DFT results

r2SCAN+U shifted to the HSE06 gap gives TiWO4 (P2/m, monoclinic) a refractive index n (λ → ∞) of 2.80, an ε_inf of 7.86, a n at 589 nm of 2.58, a long-wavelength birefringence of 0.181, a birefringence (λ = 589 nm) of 0.255 and a direct absorption onset at α = 1 μm⁻¹ of 1.15 eV.